First-principles data

According to GGA-PBEsol, tetragonal Ag2MgGeSe4 (No. 82) has an electron effective mass of 0.07 electron masses.

According to r2SCAN+rVV10, monoclinic CrKGeSe3 (No. 11) has an electron effective mass of 0.79 electron masses.

According to GGA-PBEsol, orthorhombic CuBiSrS2Se (No. 63) has an electron effective mass of 0.31 electron masses.

According to r²SCAN, monoclinic Pb2KP5O15 (No. 7) has an electron effective mass of 1.30 electron masses.

According to LDA, Li2GeN2 (I4/mmm) has an electron effective mass of 0.42 electron masses.

At the r²SCAN level, monoclinic VCrLi2S4 (No. 12) shows an electron effective mass of 3.20 electron masses.

At the r²SCAN level, Sr2YNbO6 (P21/c) (at 8 GPa) shows an electron effective mass of 0.84 electron masses.

At the r2SCAN+U level, orthorhombic Ni2Sr3O5 (No. 71) shows an electron effective mass of 0.84 electron masses.

According to r²SCAN, CuP2TeO8 (P21/m) has an electron effective mass of 8.90 electron masses.

At the GGA-PBEsol level, chalcostibite copper antimony disulfide (No. 62) (-1.2% axial strain in the [010] direction) shows an electron effective mass of 0.75 electron masses.

According to r2SCAN+U, cubic MoRbFr2F6 (No. 225) has an electron effective mass of 0.41 electron masses.

According to r²SCAN, cubic Mg6PbO8 (No. 225) has an electron effective mass of 0.39 electron masses.

According to LDA, monoclinic Sn2VI6 (No. 12) has an electron effective mass of 1.18 electron masses.

At the r²SCAN level, monoclinic NbB5O10 (No. 14) shows an electron effective mass of 7.90 electron masses.

According to r²SCAN, hexagonal CuAgY2O4 (No. 187) has an electron effective mass of 1.00 electron masses.

According to mTASK, trigonal TiZnTeO6 (No. 149) has an electron effective mass of 0.63 electron masses.

According to r2SCAN+rVV10, triclinic MoO3·H2O (No. 2) has an electron effective mass of 6.50 electron masses.

According to r2SCAN+D3(BJ), tetragonal ordered Sc0.5In0.5N (No. 129) has an electron effective mass of 0.34 electron masses.

At the rMGGAC level, hexagonal InSeF (No. 186) shows an electron effective mass of 0.13 electron masses.

At the r²SCAN level, triclinic yttrium borate (No. 2) shows an electron effective mass of 3.00 electron masses.

At the r2SCAN+rVV10 level, LuBiCl6 (C2) shows an electron effective mass of 4.50 electron masses.

According to r²SCAN, Y6PuO12 (R-3) has an electron effective mass of 45.00 electron masses.

According to r2SCAN+rVV10, tetragonal antimony trifluoride (No. 129) has an electron effective mass of 1.30 electron masses.

At the r²SCAN level, Bi2O(SeO4)2 (P-1) shows an electron effective mass of 2.10 electron masses.

According to r²SCAN, LaAlS3 (R-3c) has an electron effective mass of 0.73 electron masses.

According to r2SCAN+rVV10, P4S5 (P21) has an electron effective mass of 1.20 electron masses.

At the r2SCAN+rVV10 level, rhombohedral In2AgTlCl8 (No. 148) shows an electron effective mass of 0.82 electron masses.

According to HSE, monoclinic HgNaSe (No. 12) (-1% axial strain in the [001] direction) has an electron effective mass of 0.34 electron masses.

According to r²SCAN, ScInSe2 (P63/mmc) has an electron effective mass of 0.39 electron masses.

At the r²SCAN level, tetragonal lanthanum orthoantimonate (No. 88) shows an electron effective mass of 0.48 electron masses.

At the r2SCAN+rVV10 level, rhombohedral TmTlLi2Cl6 (No. 148) shows an electron effective mass of 1.10 electron masses.

According to r²SCAN, Bi2Cu2ZrO4Se2 (I4/mmm) has an electron effective mass of 0.23 electron masses.